DFT results

formula  symmetry  case  theory  remark  result
orthorhombic Au3 Ca4 In1  Pmm2  -  r2SCAN meta-GGA  -  ħω_p 3.77 eV; √⟨v_F²⟩ 4.99 ×10⁵ m/s; ρ0 × λ 19.1 ×10⁻¹⁶ Ω m²; minimum plasma frequency 2.78 eV; largest principal plasma frequency 4.53 eV; ρλ product along the best axis 14.4 ×10⁻¹⁶ Ω m²
amorphous Ta76Si24 oxide  -  -  r²SCAN+rVV10  a learned potential made the glass  harmonic lattice specific heat CV at 500 K 0.396 kJ/(kg K); harmonic lattice specific heat CV at 600 K 0.414 kJ/(kg K)
InP (indium phosphide)  -  migration of the antimony interstitial, zinc-blende, singly positive  CCSD(T) embedded in RPA+  The region's orbitals weren't clearly set apart from the rest in both structures, so the two regions may not be alike  ΔEm for three-dimensional migration 0.96 eV
monoclinic C₆H₄AgN₃O₃  P2₁/c  -  r²SCAN+rVV10  -  energy above hull (E_hull) 514 meV per atom; cohesion energy 4.83 eV per atom; mass density 2.43 g/cm³
monoclinic Bi4 Li1 Nb3 O14  C2/c  -  r²SCAN + spin-orbit coupling  -  valence-band spin splitting 0.00 meV; valence-band spin-splitting constant 0.00 eV Å; CB spin splitting 0.00 meV; k-linear conduction-band spin-splitting coefficient 0.00 eV Å
Y3Ir2Ge4  C2/m  -  r2SCAN meta-GGA  -  worst-axis ρ0λ 58.4 ×10⁻¹⁶ Ω m²
(101̄1) hexagonal La1 Si3 Ta1 surface  P6₃/mmc  -  r2SCAN meta-GGA  -  E_surf 1.55 J/m2
(001) monoclinic sodium carbonate surface  -  terminated by a half-occupied layer of Na over 2 O  r2SCAN meta-GGA  -  scalar surface stress ½ Tr f (positive if tensile) 0.5 N/m
C7H7CuNO6  C2/c  -  r²SCAN+rVV10 shifted to the HSE06 gap  -  refractive index n for 589 nm light polarised normal to (001) 1.53; index of refraction along a at a wavelength of 589 nm 1.81; refractive index n along [010] at λ = 589 nm 1.83
orthorhombic Co2 In1 Y2  Immm  -  PET-OMat-S (machine-learned potential)  -  polycrystalline shear modulus in the Voigt-Reuss-Hill approximation 31.19 GPa; Hill Young's modulus EH 83.37 GPa; Poisson's ratio νH in the Hill approximation 0.336; longitudinal sound velocity vl (polycrystalline) 4.308 km s⁻¹; isotropic aggregate VS 2.139 km s⁻¹; θD from the mean sound velocity 263.3 K
(100) tetragonal Bi1 Ca1 Mg1 surface  I4/mmm  4.5-Å-thick slab  r²SCAN+SOC  -  surface electron affinity (EA) 3.24 eV
trigonal AlB₂ (aluminum diboride)  P3̄m1  rhenium incorporated on the aluminum sublattice (Re_Al), 1-in-18 replacement  r²SCAN+SOC  -  substitution energy E_sub 0.13 eV
tetragonal Hf1 Ir4 Ti1 Zn2  P4/mmm  33% unlike-species pairs, P4/mmm ordering  DFT (PBEsol)  -  volume per atom 14.6 A^3/atom
marcasite-type RuAs2  Pnnm  -  HSE06 + spin-orbit coupling  -  S (undoped, 600 K) 313 uV/K; S (undoped, 900 K) 167 uV/K
tetragonal Al4 Cu1 Ru2  I4/mmm  -  HSE06 hybrid DFT  -  volume per atom 14.2 A^3/atom
orthorhombic Ge1 Ru1 Ti1  Ima2  -  r²SCAN + spin-orbit coupling  The undoped crystal's own electrons and holes change the coefficient by 10 μV/K or more up to 10²¹ per cm³ at 300 K, up to 10²¹ at 600 K and up to 10²¹ at 900 K, and the second set's often at heavier doping and lower temperature too. Those values, of which some even have their sign reversed, hang on the overlap, and on giving electrons and holes the same relaxation time. HSE06 gives these bands no gap  relaxation-time-normalized electrical conductivity of the undoped crystal at room temperature 59 ×10¹⁸ per Ω m s; relaxation-time-normalized electrical conductivity of the undoped crystal at 600 K 59 ×10¹⁸ per Ω m s; relaxation-time-normalized electrical conductivity of the undoped crystal at 900 K 60 ×10¹⁸ per Ω m s